Computed values

Within DFT-r2SCAN, monoclinic ZnNi₂Ca₂ in C2/c is found to have a unscreened plasma energy of free electrons of 3.20 eV, a least unscreened plasma energy over polarisations of 2.80 eV, a lowest plasmon of 6.06 eV, a plasmonic quality −ε1/ε2 at 633 nm of 0.35, a sunlight absorbed by an opaque piece of 40 % and a daylight through a 10 nm film of 29 %.